Computed values

Au2WSiTe5 (P-4m2) was studied in r²SCAN+rVV10, where its volume of the unit cell equals 228.6 Å³ and its number of atoms in the cell equals 9.

Within r²SCAN+U, corundum-type dimanganese trioxide is found to have a conventional cell volume (hexagonal axes) of 309.6 Å³ and a number of atoms in the cell of 30.

Within optB86b-vdW, hexagonal Zr2ZnC (P6_3/mmc) is found to have a unit cell volume of 135.1 Å³, a number of formula units Z of 2 and a volume per atom of 16.89 Å³.

Within LDA, trigonal TiGe3O8 (P3m1) is found to have a unit cell volume (Z = 1) of 250.3 Å³ and a volume per atom of 20.86 Å³.